Computed values

Within r2SCAN+rVV10 shifted to the HSE06 gap, K2RbSe4V (I-42m) is found to have a n(E ⊥ c) at 589 nm of 2.86 and a refractive index along the c axis at 589 nm of 2.81.
Within DFT (r2SCAN), CoMnS4 (P21/c) is found to have an absolute value of the nuclear quadrupole coupling constant of manganese of 39.3 MHz and a highest NQR transition frequency for Mn of 11.2 MHz.
GaO4V (Cmcm) (at the lattice parameters of AlVO4) was studied in TASK, where its computed band gap equals 3.88 eV.
HfSe4Sn (Cm) was studied in r2SCAN+D3(BJ), where its maximum zone-centre phonon frequency ω_max of the modelled cell equals 262.5 1/cm.